At the HSE06+D3 level, tetragonal ordered BeTe0.5S0.5 (I-42d) shows a total magnetic moment per atom of 0.0 Bohr magnetons per atom. At the r²SCAN level, monoclinic AlSi3Sr3 (C2/m) shows a ratio of absorption cross-section to particle volume for a small sphere suspended in water at wavelengths of 400 to 700 nm of 12 μm²/μm³ and a ratio of absorption cross-section to particle volume for a small sphere suspended in water at wavelengths of 700 to 1350 nm of 5.4 μm²/μm³. At the r²SCAN level, tetragonal MnPt14Ta (P4/mmm) shows a maximum local spin magnetic moment μ_spin within a sphere of 4.06 μ_B. According to r²SCAN, YMn4Fe8 (I4/mmm) has a N(EF) of 0.76 per eV per atom. According to r²SCAN, tetragonal AuCa2MgN (P4/mmm) has a calculated energy gap of 0.0 eV. According to r²SCAN, Ga5As2PS3 (Pmm2) has an electron band mass of 0.21 m₀. According to r²SCAN, Ti4Ga3Al (Pmmm) has an energy of the highest-frequency phonon mode of 44 meV. At the r2SCAN+U level, SnVO(PO4) (P-1) shows a me* (24° from a*) of 5.0 m₀, an effective electron mass at 44° to the b* axis of 17 m₀ and a conduction-band effective mass at 30° from the c axis of 33 m₀. According to HSE06, orthorhombic LiRbTe3U (Cmcm) has a calculated energy gap of 1.8 eV. At the r2SCAN+U level, monoclinic CsF6NpRb2 (C2/m) shows a ΔE_hull of 65 meV atom⁻¹ and a density of 4.52 g/cc. At the HSEsol level, MnGa (P213) (at 15 GPa) shows a frequency of the lowest Γ-point optical mode (negative values denote imaginary frequencies) of 63.05 cm⁻¹. At the r²SCAN level, orthorhombic Cu5Pt6Ta (Cmmm) shows a formation enthalpy of -0.4 eV per atom. At the r²SCAN level, monoclinic CaLa8S12 (Cc) shows a calcium electric field gradient (Vzz) of 2.01 ×10²¹ V/m², an EFG asymmetry parameter η at the Ca site of 0.01, an absolute value of the nuclear quadrupole coupling constant of calcium of 1.98 MHz and a highest nuclear quadrupole resonance frequency of calcium of 0.425 MHz. According to r2SCAN+rVV10, cubic antiperovskite Ba3OSn has a K0 of 43 GPa. According to r²SCAN, monoclinic STe8 (C2) has a formation enthalpy of 0.0 eV per atom. At the r2SCAN+rVV10 level, a P-3m1 BaMg2As2(10-11)/Pnma BaH2(001) stack, lattice match 2 shows a work of separation W_sep of 0.664 J/m^2, a smallest cross-interface atomic separation of 1.93 Å and an interface dipole potential step ΔV of 0.971 eV. At the r2SCAN+rVV10 level, monoclinic As4Ba3Sn2 (C2/c) shows a m*_DOS (electrons) of 0.78 m₀, a NC (300 K) of 1.7e+19 cm^-3, a gap to the next-higher conduction band of 0.57 eV, an effective mass of holes of 1.1 m₀, a m*_DOS,h of 2.0 m₀ and an effective DOS Nv (T = 300 K) of 7.1e+19 cm^-3. According to r2SCAN+SOC, triclinic ordered GeSe0.875S0.125 (P-1) (remark: The undoped crystal's own electrons and holes change the coefficient by 10 μV/K or more up to 10¹⁸ per cm³ at 900 K, and the second set's often at heavier doping and lower temperature too. Those values hang on the gap, and on giving electrons and holes the same relaxation time. r2SCAN usually makes a gap too narrow. HSE06 gives these bands a gap of 1.39 eV) has a S_undoped(600 K) with DOS scattering of -702 μV/K and a S_undoped(900 K) with DOS scattering of -437 μV/K. According to r2SCAN+rVV10, monoclinic MnS6Tl2Zr2 (C2/m) has a zirconium electric field gradient (Vzz) of -0.66 ×10²¹ V/m², an EFG asymmetry parameter η at the Zr site of 0.82, an absolute value of the nuclear quadrupole coupling constant of zirconium of 2.82 MHz and a highest nuclear quadrupole resonance frequency of zirconium of 0.768 MHz. At the r²SCAN level, the (10-11) facet of rhombohedral La3Pt4 (R-3) (La-terminated, with Pt beneath) shows an electron work function of 2.9 eV. At the r2SCAN shifted to the HSE06 gap level, dysprosium gallium garnet (Dy3Ga5O12) shows a direct absorption onset at α = 10 μm⁻¹ of 6.09 eV, an α at 589 nm (direct transitions only) of 0.00 per μm and a maximum theoretical PV efficiency for a 0.5-micrometer-thick absorber (direct absorption only) of 0.0 %. At the r²SCAN level, orthorhombic B4ErMo (Pbam) shows a B/G ratio of 1.12, a longitudinal speed of sound of 7.80 km s⁻¹, a S-wave velocity VS of 4.98 km s⁻¹, an average sound velocity of 5.47 km s⁻¹, a θ_Debye of 746 K and a minimum lattice thermal conductivity κ_min of 2.1 W/m·K. According to r²SCAN, hexagonal Ca2O12SrY6 (P-6) has a r2SCAN phonon thermal conductivity in the a direction at 300 K from Boltzmann transport theory of 1.28 W/m·K, a phonon thermal conductivity along b at 300 K from r²SCAN Boltzmann transport calculations of 1.28 W/m·K, a κph ∥ c (300 K, BTE, r2SCAN) of 2.87 W/m·K, a mean free path above which phonons carry half of the heat at 300 K (Boltzmann transport, r²SCAN) of 2.6 nm, a direction-averaged phonon thermal conductivity of the isotopically pure crystal at 300 K from the Boltzmann transport equation with r2SCAN of 1.81 W/m·K and a 4ph scattering rate Γ_4ph normalised by the total rate for heat-carrying modes at 300 K (BTE with r2SCAN force constants) of 13.0 %. According to r2SCAN shifted to the HSE06 gap, rhombohedral Ir3K4RhS8 (R-3m) has a calculated onset–gap separation (E_onset − E_gap) of 0.13 eV, a direct absorption onset at α = 10 μm⁻¹ of 2.73 eV, an α at 589 nm (direct transitions only) of 0.69 per μm and a maximum theoretical PV efficiency for a 0.5-micrometer-thick absorber (direct absorption only) of 18.4 %. At the the RPA on formation and cohesion (on r2SCAN's orbitals) level, rhombohedral Na2O6SiTe (R3) shows a formation energy E_f at the RPA level of -2.04 eV per atom and a cohesive energy E_coh from ACFDT-RPA of 4.38 eV per atom. According to r²SCAN, hexagonal BaGa4O7 (P63/m) has an αe of 1.65, an electron-polaron binding energy Eb of 104 meV, a conduction-band polaron mass of 0.43 m₀ and a mean longitudinal optical phonon energy of 62 meV. According to r2SCAN+U, triclinic BiMg3O36V16 (P1) has an atomic volume of 12 Å³/atom. At the r2SCAN+rVV10 shifted to the HSE06 gap level, MgCd2MnTe4 (Pmm2) shows a long-wavelength refractive index of 2.53, an electronic contribution to the dielectric constant of 6.40, a real part of the complex refractive index at 589 nm of 2.80, a double refraction at long wavelengths of 0.011, a 589 nm birefringence of 0.015 and a direct absorption onset at α = 1 μm⁻¹ of 2.41 eV. According to r²SCAN, tetragonal Ag6In2Zn (P42/mnm) has a zinc electric field gradient (Vzz) of 1.03 ×10²¹ V/m², an EFG asymmetry parameter η at the Zn site of 0.77, an absolute value of the nuclear quadrupole coupling constant of zinc of 3.04 MHz, a highest nuclear quadrupole resonance frequency of zinc of 0.836 MHz, an indium electric field gradient (Vzz) of -2.61 ×10²¹ V/m² and an EFG asymmetry parameter η at the In site of 0.38. According to r²SCAN, tetragonal Ge3MoNi12 (P4/mmm) has a Fermi-level DOS projected onto Mo 4d orbitals (per eV per Mo atom) of 2.01, a Fermi-level DOS projected onto Ni 3d orbitals (per eV per Ni atom) of 0.50, a Fermi-level DOS projected onto Ge 4s orbitals (per eV per Ge atom) of 0.012 and a Fermi-level DOS projected onto Ge 4p orbitals (per eV per Ge atom) of 0.26. According to Boltzmann equation in r2SCAN+rVV10, trigonal C2Cs2Pd (P-3m1) (temperature: 300) has an average κL at 300 K (BTE, r2SCAN) of 5.02 W/m·K, a smallest eigenvalue of the κL tensor at 300 K (r2SCAN-BTE) of 1.24 W/m·K, a max-to-min anisotropy ratio of the phonon thermal conductivity at 300 K from r²SCAN BTE calculations of 10.13, a mean ratio of phonon line width to phonon frequency at 300 K (DFT-BTE, r2SCAN) of 3.69 % and a ratio of coherence conductivity κc to total lattice thermal conductivity κL at 300 K (BTE with the r2SCAN functional) of 3.41 %. At the AMSET without the carriers' screening of phonons (r2SCAN's bands fitted to HSE06's, with spin-orbit coupling) level, cubic spinel Ga2O4Zn shows an AMSET-calculated electron mobility μe at 900 K of 20 cm2/V·s, a (S²σ)_max (n-type, T = 900 K, AMSET) of 2.7 μW/(cm K²), a S (AMSET, ne = 10¹⁹ cm⁻³, T = 900 K) of -257 μV/K, a maximum figure of merit zT under electron doping at 900 K using an assumed lattice thermal conductivity of 0.20, a second-best-axis μn at 900 K computed with AMSET of 20 cm2/V·s and an inverse electron lifetime due to polar phonons in the impurity-free crystal at 900 K of 292.4 per ps.